First-principles data

With r²SCAN, we obtain for the (103) surface of BaPd2Zn2 (space group I4/mmm) (remark: on (103), S next to Ba, H to Ba, Pd and Zn) a final-state energy for H2S dissociation onto adjacent sites (r2SCAN) of -1.68 eV. With r²SCAN, we obtain for the (001) facet of tetragonal MgPd5Te (space group P4/mmm) (remark: on (001), S next to Pd, H to Mg and Pd) a final-state energy for H2S dissociation onto adjacent sites (r2SCAN) of -0.68 eV. Calculations on the (111) facet of L12 Ni3Sn with r²SCAN (remark: on (111), nearest to Ni) yield a final-state energy for H2S dissociation onto adjacent sites (r2SCAN) of -2.01 eV.